Calculated properties

compound	space group	case	method	remark	result
NbTiCAs (11-20)	P-6m2	4.9 Å thick	optB88-vdW	-	work function φ 4.07 eV
La3CuGe	C2/m	-	r2SCAN	-	electric field gradient V_zz at Cu 6.75 ×10²¹ V/m²; EFG asymmetry (Cu) 0.44; abs(C_Q) for Cu 35.9 MHz; highest-frequency Cu NQR line 18.5 MHz; electric field gradient V_zz at Ge -2.51 ×10²¹ V/m²; EFG asymmetry (Ge) 0.54
Zr2Nb3Fe7	P-3m1	(10-12) surface	PBEsol	-	work function φ 4.03 eV
Ba2CoTiO6	C2/m	-	r2SCAN+U	-	electron effective mass m* 39.00 m₀
Sr3Ag2Ge4	C2/m	-	r2SCAN	-	electric field gradient V_zz at Ag 12.0 ×10²¹ V/m²; EFG asymmetry (Ag) 0.24
P63/mmc ZrNi3(10-10) with a P63/mmc Re(10-10) overlayer, fit 3	-	-	r2SCAN+rVV10	-	interface separation energy 5.75 J m-2; shortest interfacial contact distance 2.59 Å; contact potential -0.0790 eV
Ag2Mg3Ca	P6/mmm	-	r2SCAN	-	stiffness coefficient c11 68.2 GPa; stiffness coefficient c12 25.1 GPa; stiffness coefficient c13 37.5 GPa; stiffness coefficient c33 89.4 GPa; stiffness coefficient c44 30.6 GPa
IrLi	P-6m2	-	PBEsol	-	shear modulus G 70 GPa; Young's modulus 182 GPa
Hf4SiC2S	P-6m2	-	r2SCAN	-	abs(C_Q) for S 6.04 MHz; highest-frequency S NQR line 3.02 MHz
Gd/InGaP2(001) interface	-	-	r2SCAN	-	interfacial energy γ -3.91 J m-2
P63mc InN(10-10) on top of Fd-3m Si(110)	-	-	r2SCAN+rVV10 with dielectric-dependent hybrid r2SCAN band edges	this method missed its lab check	VBO (InN relative to Si) -1.19 eV; CBO (InN relative to Si) -1.54 eV
ε-FeSi-type nickel monosilicide	-	-	r2SCAN	-	(1/ρ)(dρ/dT) at 300 K 0.37 % per K; ρ(77 K) 5.3 micro-ohm cm; resistivity of a 8 nm nanowire along the most favorable of the three axes at 300 K 61 micro-ohm cm; current-weighted MFP at 300 K 6.8 nm; τ_Drude (300 K) 16 fs; electronic heat conductivity λ_e at 300 K by the Wiedemann–Franz–Lorenz law 21 W m-1 K-1